Computed values

Compound; Space group; Theory; Remark; Result
YMo2N5; #63; r2SCAN; -; "cell volume 690.6 Å³; number of formula units Z 8"
Ba3V4O13; #15; PBE+U; it relaxed far from the starting structure; "unit-cell volume (80 atoms) 1411 Å³; volume per atom 17.64 Å³"
C12H44Cl2MnN8O10; #2; r2SCAN+U+rVV10; -; "unit-cell volume 663.7 Å³; number of formula units Z 1"
WS3; #191; PBEsol; -; "unit cell volume (Z = 3) 327.3 Å³; volume per atom 27.27 Å³"
SrPbBr4; #129; rev-vdW-DF2; -; conventional cell volume (12 atoms) 380.6 Å³
HfWCN; #156; PBE; -; "unit-cell volume 45.08 Å³; number of atoms in the cell 4; volume per atom 11.27 Å³"
TaNbAgF12; #1; r2SCAN+D3(BJ); -; "unit-cell volume 210.7 Å³; number of formula units Z 1"
Os2TaAl; #225; r2SCAN; -; unit cell volume (16 atoms) 237.0 Å³
RbNaLi2Se2; #99; PET-OMat-S (machine-learned potential); -; cell volume V (6 atoms) 152.5 Å³
LaPt2ZnSi; #129; r2SCAN; -; conventional cell volume (Z = 2) 188.2 Å³
CaSn2; #65; r2SCAN; -; conventional cell volume (12 atoms) 324.7 Å³
BaSrIn2O5; Cc; SevenNet-0 (machine-learned potential); -; "unit cell volume 609.6 Å³; number of formula units Z 4; volume per atom 16.93 Å³"
Cu2HgSnSe2S2; C2; optB86b-vdW; -; volume of the conventional unit cell (Z = 2) 370.6 Å³
TaAl12; #204; PBE; -; "volume of the conventional unit cell (Z = 2) 450.9 Å³; volume per atom 17.34 Å³"
LaB6; Pm-3m; PET-OMAD-S (machine-learned potential); -; unit-cell volume (7 atoms) 72.26 Å³
RbKMnAl4O9; #63; r2SCAN+U; -; unit cell volume (64 atoms) 755.2 Å³
Ti3Si; #63; HSE06; -; cell volume V (16 atoms) 245.0 Å³
AuAgIn4; #123; r2SCAN; -; "unit cell volume 142.9 Å³; number of formula units Z 1"
TiRu3; #194; r2SCAN; -; "cell volume (8 atoms) 111.9 Å³; volume per atom 13.99 Å³"
DyPt2Si2; I4/mmm; r2SCAN; -; unit cell volume (Z = 2) 170.2 Å³
Mn9AgIr2N3; P-3m1; PBE; -; cell volume (Z = 1) 182.8 Å³
YbIr; Pm-3m; N12; -; "unit cell volume 35.55 Å³; number of formula units Z 1"
SrBiAs; #63; r2SCAN; -; "volume of the conventional unit cell 369.2 Å³; number of atoms in the cell 12"
AgZn2InSe4; #42; r2SCAN; -; cell volume V (Z = 4) 808.1 Å³